* Sr2CuS3 (strontium copper sulfide) [Immm]: r2SCAN unit cell volume (Z = 2) 284.2 Å³
* F2Mn2OS2Sr2 [I4/mmm]: SevenNet-l3i5 (machine-learned potential) unit cell volume 319.7 Å³, number of atoms in the cell 18
* CuN3Si2 [Cmc21]: PET-MAD-S 1.6 (machine-learned potential) unit cell volume (Z = 4) 250.6 Å³
* Ba2Lu2O5 (barium lutetium oxide) [Ima2]: MACE-MPA-0 (machine-learned potential) unit cell volume 653.1 Å³, number of formula units Z 4, volume per atom 18.14 Å³
* TiVGe (titanium vanadium germanide) [I4/mmm]: HSE06 unit cell volume (Z = 4) 177.4 Å³
* Ta2CoAl3 [P63/mmc]: MACE-MPA-0 (machine-learned potential) unit cell volume (Z = 2) 176.9 Å³
* Zr3GaO (zirconium gallium oxide) [Cmcm]: SOGGA unit cell volume (Z = 4) 328.7 Å³
* Ba3MgO (barium magnesium oxide) [Pm-3m]: SevenNet-0 (machine-learned potential) unit cell volume 179.9 Å³, number of atoms in the cell 5
* SiGeF8 [C2/m]: r2SCAN+rVV10 (remark: doubtful: it relaxed to a cell whose proportions differ from the given one's by over 8%) unit cell volume 213.3 Å³, number of formula units Z 2
* Ag2TeO4 [Pbam]: r2SCAN unit cell volume 188.6 Å³, number of formula units Z 2
* Ti2VMo3 [Cmmm]: r2SCAN unit cell volume 365.3 Å³, number of formula units Z 4
* Co3Li4O16Sb5 [Cm]: r2SCAN+U+rVV10 unit cell volume 1335 Å³, number of atoms in the cell 112
* Al2Te3 (aluminum telluride) [I41md]: r2SCAN unit cell volume (20 atoms) 717.8 Å³
* Al7As6N [R3]: PBEsol unit cell volume (hexagonal axes, Z = 3) 856.9 Å³
* LaYSc2O6 [Pmn21]: r2SCAN+D3(BJ)-ATM unit cell volume (Z = 2) 254.4 Å³
* Nb2WGe2 (niobium tungsten germanide) [P4/mbm]: r2SCAN unit cell volume (Z = 2) 161.7 Å³, volume per atom 16.17 Å³